compound & space group & functional & mean linear thermal expansion at 300 K by PBEsol [10⁻⁶/K] & mean linear thermal expansion from 300 to 1000 K by PBEsol [10⁻⁶/K] & mean Grüneisen parameter at 300 K by PBEsol & thermal pressure coefficient at 300 K by PBEsol [MPa/K] \\
\hline
YbRu$_{2}$Si$_{2}$ & I4/mmm & PBEsol, quasi-harmonic to first order & 7.0 & 7.6 & 1.30 & 3.03 \\
ScB2C2 & Pbcn & PBEsol, quasi-harmonic to first order & 4.6 & 6.4 & 1.06 & 2.41 \\